Simulation summary

crystal & space group & method & result \\
\hline
FeGeOTe & P4/nmm & r²SCAN & V$_{zz}$(Fe) 5.98 ×10²¹ V/m²; EFG asymmetry (Fe) 0.04; V$_{zz}$(Ge) -4.17 ×10²¹ V/m²; EFG asymmetry (Ge) 0.02; Ge quadrupolar coupling magnitude 19.8 MHz; highest nuclear quadrupole resonance frequency of germanium 3.29 MHz \\
MnFe$_{3}$ & Pm-3n & r²SCAN & V$_{zz}$(Mn) 0.00 ×10²¹ V/m²; V$_{zz}$(Fe) -5.74 ×10²¹ V/m²; EFG asymmetry (Fe) 0.00 \\
TiGaAl & I4$_{1}$/amd & r²SCAN & V$_{zz}$(Ti) -1.53 ×10²¹ V/m²; EFG asymmetry (Ti) 0.65; Ti quadrupolar coupling magnitude 9.13 MHz; highest nuclear quadrupole resonance frequency of titanium 1.87 MHz; V$_{zz}$(Ga) 8.47 ×10²¹ V/m²; EFG asymmetry (Ga) 0.01 \\
Ag2HfF6 & C2/c & r²SCAN & V$_{zz}$(Ag) 5.54 ×10²¹ V/m²; EFG asymmetry (Ag) 0.47; V$_{zz}$(Hf) 20.7 ×10²¹ V/m²; EFG asymmetry (Hf) 0.82; Hf quadrupolar coupling magnitude 1684 MHz; highest nuclear quadrupole resonance frequency of hafnium 335 MHz \\
KCdZnCl$_{5}$ & C2/c & r2SCAN+rVV10 & V$_{zz}$(Zn) -1.25 ×10²¹ V/m²; EFG asymmetry (Zn) 0.89; Zn quadrupolar coupling magnitude 3.70 MHz; highest nuclear quadrupole resonance frequency of zinc 0.997 MHz \\
Cu2GeSiTe4 & Fmm2 & r2SCAN+rVV10 & V$_{zz}$(Cu) -1.76 ×10²¹ V/m²; EFG asymmetry (Cu) 1; Cu quadrupolar coupling magnitude 9.34 MHz; highest nuclear quadrupole resonance frequency of copper 5.39 MHz; V$_{zz}$(Ge) 1.53 ×10²¹ V/m²; EFG asymmetry (Ge) 0.46 \\
CaCdI$_{4}$ & C2/m & r2SCAN+rVV10 & V$_{zz}$(Ca) 0.36 ×10²¹ V/m²; EFG asymmetry (Ca) 0.80; Ca quadrupolar coupling magnitude 0.356 MHz; highest nuclear quadrupole resonance frequency of calcium 0.071 MHz; V$_{zz}$(Cd) 0.69 ×10²¹ V/m²; EFG asymmetry (Cd) 0.42 \\
Sr8Sb4OF2 & I4/mmm & r2SCAN+rVV10 & V$_{zz}$(O) 4.77 ×10²¹ V/m²; EFG asymmetry (O) 0.00; O quadrupolar coupling magnitude 2.95 MHz; highest nuclear quadrupole resonance frequency of oxygen 0.885 MHz; V$_{zz}$(F) -2.81 ×10²¹ V/m²; EFG asymmetry (F) 0.00 \\